Computed values

Task: estimate the r²SCAN+rVV10 result for ZrRuFeSn [F-43m].
Answer: conventional cell volume 251.8 Å³ and number of formula units Z 4

Task: estimate the DFT-r2SCAN result for half-Heusler TiPdSn.
Answer: unit cell volume (Z = 4) 234.8 Å³ and volume per atom 19.57 Å³

Task: estimate the rigid-ion Morse (force field) result for θ-Al2O3 [C2/m].
Answer: volume of the unit cell (20 atoms) 178.7 Å³

Task: estimate the DFT-r2SCAN result for NbCo2Zn [I4/mmm].
Answer: volume of the conventional unit cell (8 atoms) 103.8 Å³